Simulation summary

orthorhombic TaGa2O4 (Imma) was studied in SevenNet-0 (machine-learned potential) (remark: doubtful: it relaxed to a cell whose proportions differ from the given one's by over 8%), where its volume of the conventional unit cell equals 441.8 Å³ and its number of atoms in the cell equals 28.
Within SevenNet-l3i5 (machine-learned potential), trigonal ScBN2 (P3m1) is found to have a cell volume (Z = 1) of 40.41 Å³ and a volume per atom of 10.10 Å³.
orthorhombic FrK3F4 (Cmmm) was studied in HSE06, where its conventional cell volume equals 354.2 Å³, its number of formula units Z equals 2 and its volume per atom equals 22.14 Å³.
monoclinic NbV3Te8 (Cm) was studied in r²SCAN+rVV10, where its conventional cell volume (Z = 2) equals 648.5 Å³.
cubic Na3SeF (Pm-3m) was studied in LDA, where its unit cell volume equals 85.01 Å³ and its number of formula units Z equals 1.
Within r²SCAN+rVV10, monoclinic Ba3Zn2O5 (P2_1/m) is found to have a unit-cell volume of 325.2 Å³ and a number of atoms in the cell of 20.
Within PBEsol, rhombohedral Mn3WO6 (R-3) (remark: not the ground state) is found to have a unit cell volume (hexagonal axes, Z = 6) of 694.4 Å³.
cubic scandium(III) fluoride (Pm-3m) was studied in PET-MAD-S 1.6 (machine-learned potential), where its volume of the conventional unit cell equals 65.47 Å³ and its number of atoms in the cell equals 4.
Within PET-OMat-S (machine-learned potential), trigonal ZrTiTaN3 (P3m1) is found to have a unit cell volume of 65.01 Å³, a number of formula units Z of 1 and a volume per atom of 10.84 Å³.
Cs2MgSn3Se8 (P212121) was studied in BLYP (remark: it relaxed far from the starting structure), where its conventional cell volume equals 2415 Å³ and its number of formula units Z equals 4.
Within rev-vdW-DF2, rhombohedral Cu2TeI (R3m) is found to have a unit cell volume (hexagonal axes) of 316.2 Å³ and a number of atoms in the cell of 12.
tetragonal CoBe12 (I4/mmm) was studied in PBE, where its volume of the unit cell (26 atoms) equals 209.3 Å³.